r2SCAN+rVV10 predicts that monoclinic Mg2InBi (P21/m) has a R at λ = 450 nm of 68 %, a R at λ = 550 nm of 64 %, a R at λ = 633 nm of 62 % and a R at λ = 650 nm of 62 %.